First-principles data

Calculations on Cu2HgSnSe3S in Cm with r2SCAN yield a conventional cell volume (16 atoms) of 381.3 Å³.
Calculations on NaSbF6 in R-3 with r2SCAN yield a conventional cell volume (hexagonal axes) of 364.3 Å³, a number of atoms in the cell of 24 and a volume per atom of 15.18 Å³.
With SCAN+rVV10, we obtain for TaPd2Cu in I4/mmm a conventional cell volume (8 atoms) of 113.7 Å³.
Calculations on Cd2SnSiAs4 in I-4 with r2SCAN yield a conventional cell volume of 417.6 Å³, a number of formula units Z of 2 and a volume per atom of 26.10 Å³.
Calculations on In2Ga5As7 in R3m with PET-OMat-S+D3(BJ) (machine-learned potential) yield a conventional cell volume (hexagonal axes, Z = 3) of 1031 Å³.
Calculations on Mg2GaSbN4 in Pmn21 with r2SCAN yield a conventional cell volume of 205.4 Å³ and a number of formula units Z of 2.
With PBE, we obtain for HfSnSi2O8 in Imm2 a conventional cell volume (24 atoms) of 249.6 Å³.
With HSE06, we obtain for Ag2SnSe3 in Cmc21 a conventional cell volume of 677.1 Å³ and a number of formula units Z of 4.
Calculations on As2TeS2 in P21/c with r2SCAN+rVV10 yield a conventional cell volume of 518.2 Å³ and a number of atoms in the cell of 20.
With MACE-MPA-0 (machine-learned potential), we obtain for PdAg5Sn2 in Pmm2 a conventional cell volume of 151.1 Å³ and a number of formula units Z of 1.
Calculations on K3W4O12 in Im-3m with PBEsol yield a conventional cell volume (Z = 2) of 469.6 Å³.
With PBEsol, we obtain for orthorhombic PtSi in Pnma a conventional cell volume of 118.8 Å³ and a number of formula units Z of 4.